DFT results

Ru4GeSi3 (R3) by MACE-MPA-0 (machine-learned potential) → unit cell volume (hexagonal axes) 325.3 Å³, number of atoms in the cell 24, volume per atom 13.56 Å³
GeSe (C2/m) by LDA → unit cell volume (Z = 4) 176.3 Å³
Mg3STe2 (P3m1) by GAM → unit cell volume 371.9 Å³, number of atoms in the cell 12
CuAu2In4 (R-3m) by GGA-PBEsol → unit cell volume (hexagonal axes, Z = 3) 450.1 Å³, volume per atom 21.43 Å³
MgZn3Sn2O8 (Pm) by GGA-PBE → unit cell volume 167.9 Å³, number of atoms in the cell 14, volume per atom 11.99 Å³
BaIr4Sb12 (Im-3) by r²SCAN+rVV10 → unit cell volume 830.3 Å³, number of atoms in the cell 34
Cu3NiTi4 (P4mm) by r²SCAN → unit cell volume 111.2 Å³, number of formula units Z 1, volume per atom 13.90 Å³
NbTeF2 (R-3) by r²SCAN+rVV10 → unit cell volume (hexagonal axes) 1585 Å³, number of atoms in the cell 72
Cr3VCN (Imm2) by HSE → unit cell volume (Z = 2) 113.1 Å³
TaNi (P21/m) by LDA → unit cell volume (4 atoms) 54.28 Å³
AlCu2TeSe2 (Cmc21) by GGA-PBEsol → unit cell volume (Z = 4) 538.1 Å³
Pd2Ni2Hf3As4 (Pm) by r²SCAN → unit cell volume 185.8 Å³, number of formula units Z 1, volume per atom 16.89 Å³
Nb7NiBa8O28 (Cm) by HSEsol → unit cell volume 1736 Å³, number of formula units Z 2
NiAg (Pm-3m) by GGA-PBEsol → unit cell volume 26.92 Å³, number of atoms in the cell 2, volume per atom 13.46 Å³
TeOF2 (P1) by optPBE-vdW → unit cell volume 65.62 Å³, number of atoms in the cell 4, volume per atom 16.41 Å³
Pt2Mg2Ca (I4/mmm) by SCAN → unit cell volume 200.6 Å³, number of formula units Z 2
hcp Cd (P63/mmc) by CHGNet 0.3.0 (machine-learned potential) → unit cell volume (2 atoms) 45.27 Å³
BiAsS3 (R3m) by r²SCAN+D3(BJ) → unit cell volume (hexagonal axes, Z = 3) 346.1 Å³
NbNaSe2 (P63/mmc) by r²SCAN+rVV10 → unit cell volume (Z = 2) 160.9 Å³
TaW2Mo2C5 (P3m1) by PET-OMat-S (machine-learned potential) → unit cell volume 106.9 Å³, number of atoms in the cell 10
FeMnGe (Pnma) by r²SCAN → unit cell volume 159.8 Å³, number of formula units Z 4
ScGa3O6 (Cm) by PET-MAD-S 1.6 (machine-learned potential) → unit cell volume 222.7 Å³, number of formula units Z 2, volume per atom 11.14 Å³
VBiTlBr6 (P-31c) by r²SCAN+U+rVV10 → unit cell volume (Z = 2) 613.6 Å³
rock-salt hafnium mononitride (Fm-3m) by LDA → unit cell volume (Z = 4) 88.94 Å³, volume per atom 11.12 Å³
LiBaAs (P-6m2) by AM05 → unit cell volume (3 atoms) 79.81 Å³
W7KN12 (P-31m) by r²SCAN → unit cell volume (20 atoms) 262.4 Å³, volume per atom 13.12 Å³
Cd4Se3O (P-43m) by PET-OMat-S (machine-learned potential) → unit cell volume 208.9 Å³, number of atoms in the cell 8
Ir2VTe4Se2 (Cm) by GGA-PBEsol → unit cell volume (18 atoms) 404.5 Å³
GaSbSeTe2 (Imm2) by PET-OMat-S (machine-learned potential) → unit cell volume (Z = 4) 562.1 Å³
Al3Ta2Hf2 (P6/mmm) by PET-OMat-S (machine-learned potential) → unit cell volume (7 atoms) 124.6 Å³
C26H12Se8 (P-1) by r²SCAN+D3(BJ) → unit cell volume (Z = 2) 1256 Å³
φ-In2Ag by GGA-PBE → unit cell volume 280.3 Å³, number of atoms in the cell 12